We ran PBEsol on Hf3Co6AlIn2 [Immm] (remark: another spin order may be lower) and found that its net magnetic moment is 3.0 μB/formula unit. We ran PBEsol+SOC on K3CeSb2S8 [P21/c] (remark: another spin order may be lower) and found that its net magnetic moment is 0.97 μB per formula unit. We ran LDA on CrIr2 [C2/m] and found that its net moment is 0.00 μB/formula unit. We ran r²SCAN on SmAcBe2O5 [P21/c] (remark: 4f moments left out) and found that its net magnetic moment is 0.00 μB/formula unit. We ran r²SCAN+rVV10 on Mg4Mo2O9 [C2/c] and found that its total spin moment is 2.00 μB per formula unit. When YNiAl4Ge2 [R-3m] is calculated with r²SCAN, the total spin moment is 0.00 μB per formula unit. When Pt2AsP3 [R-3] is calculated with r²SCAN+rVV10, the net moment per formula unit is 0.00 μB. When In3O2 [R-3m] is calculated with r²SCAN, the net magnetic moment is 0.00 μB/formula unit. When Sc4In2O [I4/mmm] is calculated with r²SCAN, the net magnetic moment is 0.00 μB per formula unit. When KCu2Se2 [I4/mmm] is calculated with r²SCAN+rVV10, the total spin moment is 0.00 μB per formula unit. We ran PBE on Cs4PtGe4 [I-4] and found that its magnetic moment per formula unit is 0.00 μB. We ran r²SCAN on SrFe2O4 [Cc] and found that its magnetic moment is 0.00 μB per formula unit. When FeIrPt2 [Cmmm] is calculated with r²SCAN, the total magnetic moment is 4.33 μB per formula unit. When CuMnPtO6 [C2/c] is calculated with r²SCAN+U, the net moment per formula unit is 0.00 μB. We ran HISS on PdNi4 [I4/mmm] and found that its total magnetic moment per formula unit is 3.81 μB. When Sr2PdH6 [Fm-3m] is calculated with r²SCAN (remark: the magnetic order is undecided), the total magnetic moment is 0.00 μB per formula unit. We ran r²SCAN+U on tungsten(III) chloride [Pm-3m] and found that its total magnetic moment is 0.00 μB per formula unit. We ran r²SCAN+U on Mn2VO5 [P-1] and found that its total magnetic moment is 9.00 μB per formula unit. When BaTh5P6 [P-3m1] is calculated with r²SCAN, the total magnetic moment per formula unit is 0.00 μB. We ran vdW-DF-cx on Hf3Te2 [I4/mmm] and found that its net moment is 0.00 μB/formula unit. When Fe3SnSe2 [P63/mmc] is calculated with rVV10 (remark: another spin order may be lower), the total spin moment is 6.64 μB per formula unit. When Mg3InAsSe3 [R3m] is calculated with r²SCAN, the total spin moment is 0.00 μB per formula unit. When BaCr(PO4)2 [C2/m] is calculated with r²SCAN+U, the magnetic moment is 2.00 μB/formula unit. We ran PBE0 on baddeleyite-type hafnium oxide and found that its total spin moment is 0.00 μB per formula unit.